Computed values

Crystal; Symmetry; Method; DMC atomization energy per atom [eV atom⁻¹]
SrCd2Te2O7; C2; diffusion Monte Carlo on cohesion (with LDA's fixed nodes); 3.74